magnesium zirconium nitride MgZrN2 (I4_1/amd, No. 141), (1 0 5)-oriented surface
functional: r²SCAN
surface energy: 1.62 J/m²

Hf-Ti compound HfTi5 (Immm, No. 71)
functional: r²SCAN
interband ε2 (3 eV): 18
interband ε2 (5 eV): 8.2

V-W-Rh-Pd compound VWRhPd (Pmmm, No. 47)
functional: HSE12
lowest optical phonon at the zone centre (negative if imaginary): 128.5 cm⁻¹

CuMnInSe3 (Cm)
functional: r²SCAN+rVV10
formation energy: -0.64 eV per atom

Al2O3 (aluminum(III) oxide), O-vacancy-assisted migration of O-site Cl, θ-phase, +3 charge state
functional: r²SCAN
remark: this method missed its lab check
migration barrier (along [0 1 0]): 2.41 eV

AuPS2 (Pm)
functional: HSE06
calculated least direct gap: 1.62 eV
calculated band gap with spin-orbit coupling: 1.40 eV
calculated least direct gap with spin-orbit coupling: 1.57 eV

Ti-Ir-In compound Ti2Ir3In (P4/mmm, No. 123)
functional: r²SCAN
elastic constant (C11): 377 GPa
elastic constant (C12): 110 GPa
elastic constant (C13): 155 GPa
elastic constant (C33): 315 GPa
elastic constant (C44): 82.8 GPa
elastic constant (C66): 76.4 GPa

Ti-V-Bi compound TiVBi (I4/mmm, No. 139)
functional: r²SCAN+rVV10
electrons per atom (filled shells, Bi 6p): 3.4
band centre from the Fermi level (filled shells, Bi 6p): -2.74 eV

β-molybdic anhydride (P2_1/c, No. 14), temp. 600 K
functional: r²SCAN
median free path (heat carriers): 2.0 nm
median speed (heat carriers): 3.0 km/s
median lifetime (heat carriers): 0.70 ps

vanadium molybdenum oxide V2MoO8 (Cmm2, No. 35), electron transport
functional: HSE06 + SOC
Seebeck coefficient at 600 K (doping 1e+18 per cm³): -663 μV/K
Seebeck coefficient at 600 K (doping 1e+19 per cm³): -465 μV/K
Seebeck coefficient at 600 K (doping 1e+20 per cm³): -274 μV/K
Seebeck coefficient at 600 K (doping 1e+21 per cm³): -112 μV/K

calcium silver nitride Ca19Ag8N7 (Fm-3m, No. 225)
functional: r²SCAN
absorption of a small sphere in water (400 to 700 nm): 28 μm²/μm³
absorption of a small sphere in water (700 to 1350 nm): 10 μm²/μm³

zinc indium zirconium nitride ZnIn2ZrN4 (I-4, No. 82), at the lattice parameters of ZnSc2ZrN4
functional: HSE06
mean distance to the nearest neighbour: 2.071 Å
mean distance from the In site to its 4 nearest neighbours: 2.133 Å